Compound & Space group & Method & Remark & Result \\
\hline
YTiGe & P4/nmm & PBEsol & - & cell volume V 122.1 Å³; number of formula units Z 2 \\
CsKCd2P2 & P-3m1 & r²SCAN+rVV10 & - & cell volume V (6 atoms) 177.1 Å³ \\
Zr$_3$Nb$_2$BeSi$_3$ & #193 & r2SCAN & - & cell volume V 299.3 Å³; number of atoms in the cell 18; volume per atom 16.63 Å³ \\
PtNiGa$_2$ & #123 & PBEsol & - & cell volume V 53.22 Å³; number of formula units Z 1; volume per atom 13.30 Å³ \\
TaNi$_7$ & #187 & HSE06 & - & cell volume V (Z = 1) 89.83 Å³ \\
TaMnIrRh & #119 & HSE06 & doubtful: it relaxed to a cell whose proportions differ from the given one's by over 8% & cell volume V (Z = 2) 121.0 Å³ \\
Sr$_3$Lu$_8$CdO$_{16}$ & #6 & HSE06 & - & cell volume V 386.7 Å³; number of atoms in the cell 28 \\
Ca$_2$FeCrO$_5$ & #62 & r²SCAN+U & - & cell volume V 438.5 Å³; number of atoms in the cell 36; volume per atom 12.18 Å³ \\
Cd$_3$MgSTe$_3$ & #160 & PBEsol & - & cell volume V (hexagonal axes) 754.3 Å³; number of formula units Z 3 \\
In$_6$BiSb$_2$Te$_2$Se & #12 & HSE06 & - & cell volume V (Z = 2) 681.9 Å³ \\
C$_5$H$_{10}$Br$_2$O$_2$ & #14 & r²SCAN+rVV10 & - & cell volume V 779.8 Å³; number of atoms in the cell 76; volume per atom 10.26 Å³ \\
YFeIr & #74 & r2SCAN & - & cell volume V 207.8 Å³; number of atoms in the cell 12 \\
TaNbAsN & #25 & HSE06 & - & cell volume V (8 atoms) 111.5 Å³ \\
Pb$_4$Zr$_3$O$_{10}$ & #139 & r2SCAN & - & cell volume V 508.1 Å³; number of formula units Z 2 \\
Li$_2$MgSnSe$_4$ & #4 & r²SCAN+rVV10 & - & cell volume V (Z = 2) 408.2 Å³ \\
rutile SnO$_2$ & - & LAK & - & cell volume V (Z = 2) 73.36 Å³ \\
rock-salt InSe & #225 & r2SCAN & - & cell volume V (Z = 4) 201.4 Å³ \\
CaLa$_3$AlSi$_5$ & #38 & r2SCAN & - & cell volume V 468.2 Å³; number of atoms in the cell 20; volume per atom 23.41 Å³ \\
InGaSeTe & #69 & PBE & - & cell volume V (32 atoms) 932.9 Å³ \\
CaY2O2 & I4/mmm & r2SCAN & - & cell volume V (10 atoms) 263.2 Å³; volume per atom 26.32 Å³ \\
In & Cmcm & GAM & doubtful: it relaxed to a cell whose proportions differ from the given one's by over 8% & cell volume V (4 atoms) 110.4 Å³ \\
LuCo$_3$ & #166 & BLYP & - & cell volume V (hexagonal axes, Z = 9) 526.7 Å³ \\
YAu$_8$In & #6 & PBE & - & cell volume V (Z = 1) 192.2 Å³; volume per atom 19.22 Å³ \\
LaFePtB2 & F222 & HSEsol & - & cell volume V (Z = 4) 285.2 Å³ \\
La$_2$Sn$_2$O$_7$ & #2 & r2SCAN & - & cell volume V (44 atoms) 680.7 Å³ \\
Br3 K1 Se1 & P21/m, #11 & r²SCAN+rVV10 & - & cell volume V 316.8 Å³; number of atoms in the cell 10 \\
Ba2SnPb3O6 & P1 & MACE-MPA-0 (machine-learned potential) & - & cell volume V (Z = 1) 275.2 Å³ \\
Y$_2$PtSi & #38 & PBEsol & - & cell volume V 173.1 Å³; number of atoms in the cell 8; volume per atom 21.63 Å³ \\
Ga$_3$AsSb$_2$ & #156 & PBE & - & cell volume V 335.3 Å³; number of atoms in the cell 12 \\
Ga$_3$V$_3$As$_8$ & #174 & r²SCAN+rVV10 & - & cell volume V (Z = 1) 325.3 Å³; volume per atom 23.24 Å³ \\
Ti$_6$CoSi$_2$ & #189 & r²SCAN+rVV10 & - & cell volume V (Z = 1) 135.7 Å³ \\
Cs$_2$Na$_2$HfTe$_4$ & #21 & AM05 & - & cell volume V (18 atoms) 802.2 Å³; volume per atom 44.57 Å³ \\